Al3P2As (I-4m2), +1% biaxial strain in the (001) plane by DFT-HSE06 -> theoretical bandgap energy 2.1 eV
tetragonal BiNi2Sr5 (#140) by DFT-r2SCAN -> volume 33 Å3/atom
NaAcCoO4 (P21/m) by r2SCAN+U -> electron density-of-states effective mass 15 m₀, effective conduction band density of states (300 K) 1.4e+21 cm⁻³, spacing of the two lowest conduction bands in the spin channel of the CBM 0.00 eV, hole effective mass mp* 24 m₀, valence-band density-of-states effective mass 17 m₀, NV (300 K) 1.7e+21 cm⁻³
rhombohedral CdRb4Cl6 (#167), neutral cadmium-site vacancy, Cd-rich by r2SCAN+rVV10 (remark: ends as Cl on Cd's site beside a vacancy of Cl) -> change in net magnetic moment 0.0 Bohr magnetons
tetragonal Cu4ScY5 (#123) by DFT-r2SCAN -> total magnetic moment per atom 0.0 Bohr magnetons per atom
monoclinic AlGaSc2N4 (#6), zinc on the gallium site, 1 in 4 by DFT-r2SCAN -> energy of substitution 2.5 eV
orthorhombic Al2In3P4Sb (#44) by DFT-PBEsol (remark: without LO-TO splitting) -> ω_max(Γ) 402 1/cm
tetragonal Bi2EuCaCs2 (#115) by r2SCAN+rVV10 shifted to the HSE06 gap -> refractive index in the long-wavelength limit 2.44, ion-clamped dielectric constant 5.94, refractive index at 589 nm 2.74, long-wavelength birefringence 0.019, birefringence at 589 nm 0.084, E_onset (direct absorption, α = 1/μm) 1.66 eV
orthorhombic PdRhNiTi (#47) by DFT-r2SCAN -> CIELAB lightness L* 86, a* -1, CIELAB b* 0.00, chroma C* 1
alpha-moly disilicide (#139) by DFT-r2SCAN -> cell length c 7.817 Å; vs measured: a = 3.2, c = 7.8 Å (tetragonal)
tetragonal Ti2Sm2O5S2 (#139), magnesium on the samarium site by DFT-HSE06 (remark: further charges may be stable; 4f levels left out) -> (0/−) thermodynamic transition level above the valence band edge 0.03 eV, (0/−) thermodynamic transition level below the conduction band edge 1.95 eV
monoclinic PaK2I8 (#12) by r2SCAN+rVV10 -> electric field gradient (EFG) Vzz at potassium nuclei -1.89 ×10²¹ V/m², electric field gradient asymmetry η at the potassium nucleus 0.80, magnitude of CQ(K) 2.75 MHz, K NQR frequency ν_NQR (highest line) 1.52 MHz
monoclinic HfCr2Tl3S6 (#12) by DFT-r2SCAN -> enthalpy of formation -1.0 eV/atom
triclinic C11H14OS (#2) by r2SCAN+rVV10 -> electron density-of-states effective mass 6.8 m₀, effective conduction band density of states (300 K) 4.5e+20 cm⁻³, energy offset of the second conduction band from the first 0.01 eV, hole effective mass mp* 3.5 m₀, valence-band density-of-states effective mass 4.2 m₀, NV (300 K) 2.2e+20 cm⁻³
orthorhombic OsCuF7 (#74) by DFT-r2SCAN -> volume 15 Å3/atom
rhombohedral BaMg3C4O12 (#155), potassium on the barium site, in the growth that favours it most by r2SCAN with HSE06 band edges (remark: further charges may be stable) -> ΔEf(q = -1) with the Fermi energy at the VBM 1.75 eV
tetragonal Ga3Zn4AgBa2 (#115) by DFT-r2SCAN -> minimum silver–zinc bond distance d_min 2.64 Å, minimum zinc–gallium bond distance d_min 2.64 Å, minimum barium–zinc bond distance d_min 3.48 Å
cubic SnInTi6 (#200) by PET-OMAD-S (machine-learned potential) -> B0 109 GPa
orthorhombic GaLa3OS5 (#62) by DFT-r2SCAN -> minimum gallium–sulfur bond distance d_min 2.22 Å, minimum lanthanum–oxygen bond distance d_min 2.41 Å, minimum lanthanum–sulfur bond distance d_min 2.88 Å
cubic Pb7In8Sr21 (#225) by DFT-r2SCAN -> total spin moment M_spin with spin–orbit coupling (SOC) 0.00 μB per formula unit
rhombohedral barium orthovanadate (Ba3V2O8) (#166) by DFT-r2SCAN (remark: without LO-TO splitting) -> ω_max(Γ) 872 1/cm
tetragonal ScCa4Te5 (#139) by r2SCAN+rVV10 -> electric field gradient (EFG) Vzz at scandium nuclei -1.75 ×10²¹ V/m², electric field gradient asymmetry η at the scandium nucleus 0.00, magnitude of CQ(Sc) 9.30 MHz, Sc NQR frequency ν_NQR (highest line) 1.99 MHz
orthorhombic NbInBa4O8 (#65) by DFT-r2SCAN -> energy above hull (E_hull) 0.0 meV/atom, crystal binding energy relative to isolated atoms 5.73 eV/atom, density 6.34 g cm⁻³
tetragonal GaPd4Ba2As3 (#115) by DFT-r2SCAN -> hyperbolic window width 0.00 eV, mean interband ε″ (800–2500 nm) 31